{"compound": "ZrTaZn4", "space_group": "F-43m", "method": "r²SCAN", "reflectance (450 nm) [%]": 43, "reflectance (550 nm) [%]": 51, "reflectance (633 nm) [%]": 53, "reflectance (650 nm) [%]": 55}
{"compound": "SrLa2AlO", "space_group": "P4/mmm, no. 123", "method": "r2SCAN+rVV10", "reflectance (450 nm) [%]": 52, "reflectance (550 nm) [%]": 55, "reflectance (633 nm) [%]": 59, "reflectance (650 nm) [%]": 59}
{"compound": "Pd6Zn5", "space_group": "Immm, no. 71", "method": "r²SCAN", "reflectance (450 nm) [%]": 54, "reflectance (550 nm) [%]": 55, "reflectance (633 nm) [%]": 59, "reflectance (650 nm) [%]": 60}
{"compound": "Y2RhGa", "space_group": "P21/m, no. 11", "method": "r²SCAN", "reflectance (450 nm) [%]": 44, "reflectance (550 nm) [%]": 52, "reflectance (633 nm) [%]": 56, "reflectance (650 nm) [%]": 56}
{"compound": "Ba2PtSn3", "space_group": "Pmm2", "method": "r²SCAN", "reflectance (450 nm) [%]": 45, "reflectance (550 nm) [%]": 47, "reflectance (633 nm) [%]": 44, "reflectance (650 nm) [%]": 44}
{"compound": "Ca2Ir3PdSn4", "space_group": "P-4m2, no. 115", "method": "r²SCAN", "reflectance (450 nm) [%]": 46, "reflectance (550 nm) [%]": 54, "reflectance (633 nm) [%]": 62, "reflectance (650 nm) [%]": 64}
{"compound": "ScHfNi4", "space_group": "F-43m, no. 216", "method": "r²SCAN", "reflectance (450 nm) [%]": 56, "reflectance (550 nm) [%]": 65, "reflectance (633 nm) [%]": 73, "reflectance (650 nm) [%]": 75}
{"compound": "Li3Mg3In2", "space_group": "R3m", "method": "r²SCAN", "reflectance (450 nm) [%]": 76, "reflectance (550 nm) [%]": 71, "reflectance (633 nm) [%]": 60, "reflectance (650 nm) [%]": 58}
{"compound": "Ti2Pd9Cu", "space_group": "P4/mmm", "method": "r²SCAN", "reflectance (450 nm) [%]": 64, "reflectance (550 nm) [%]": 65, "reflectance (633 nm) [%]": 65, "reflectance (650 nm) [%]": 66}
{"compound": "Nb2Ga", "space_group": "P42/mnm, no. 136", "method": "r²SCAN", "reflectance (450 nm) [%]": 54, "reflectance (550 nm) [%]": 57, "reflectance (633 nm) [%]": 62, "reflectance (650 nm) [%]": 62}
{"compound": "SrLaAuIn", "space_group": "F-43m, no. 216", "method": "r²SCAN", "reflectance (450 nm) [%]": 51, "reflectance (550 nm) [%]": 65, "reflectance (633 nm) [%]": 59, "reflectance (650 nm) [%]": 59}
{"compound": "Mg2Pd4SnSb", "space_group": "R-3m, no. 166", "method": "r²SCAN", "reflectance (450 nm) [%]": 42, "reflectance (550 nm) [%]": 31, "reflectance (633 nm) [%]": 27, "reflectance (650 nm) [%]": 39}